Simulation summary

| Compound | Space group | Functional | Result |
|---|---|---|---|
| CaY2Te3 | P-3m1 | DFT-r2SCAN | volume of the conventional unit cell (6 atoms) 181.4 Å³ |
| wurtzite cadmium selenide | - | DFT-HSE06 | unit cell volume (Z = 2) 116.1 Å³ |
| RbLi₂Bi | Fm3̄m | PET-OMAD-S (machine-learned potential) | unit cell volume (Z = 4) 415.7 Å³ |
| RuNiPt2 | P4/mmm | DFT-PBE | unit cell volume (4 atoms) 57.20 Å³; volume per atom 14.30 Å³ |
| SrLaH5 | P4/mmm | DFT-r2SCAN | unit cell volume (Z = 1) 90.72 Å³ |
| Sr₄O₃ | P4/nmm | DFT-r2SCAN | cell volume 1632 Å³; number of atoms in the cell 70 |
| Xe (xenon) | Fm3̄m | DFT (LDA) | volume of the unit cell (4 atoms) 197.2 Å³; volume per atom 49.29 Å³ |
| zinc gallate spinel | - | DFT (LDA) | volume of the conventional unit cell 561.1 Å³; number of atoms in the cell 56 |
| Fe₃Cr₈S₁₆ | P4̄m2 | DFT-r2SCAN | conventional cell volume (27 atoms) 490.9 Å³; volume per atom 18.18 Å³ |
| MgCu₂B₂ | I4/mmm | DFT-r2SCAN | unit-cell volume 105.4 Å³; number of formula units Z 2; volume per atom 10.54 Å³ |
| Ti2CN | P4/mmm | MACE-MPA-0 (machine-learned potential) | unit-cell volume 39.37 Å³; number of atoms in the cell 4 |
| Ca₂Au₂Sn | Immm | DFT-r2SCAN | cell volume V 245.1 Å³; number of formula units Z 2 |
| La2Ir4GeSi3 | P-4m2 | PET-OMat-S (machine-learned potential) | unit-cell volume 180.6 Å³; number of atoms in the cell 10; volume per atom 18.06 Å³ |
| SrCaGe₂TeS₃ | Pm | DFT-PBEsol | unit cell volume (8 atoms) 198.1 Å³ |
| Hf₃Ta₂Si₃C | P6₃/mcm | DFT-r2SCAN | volume of the conventional unit cell (18 atoms) 279.4 Å³ |
| Sc₄In₃N₇ | R3m | DFT-r2SCAN | volume of the unit cell (hexagonal axes, Z = 3) 500.1 Å³ |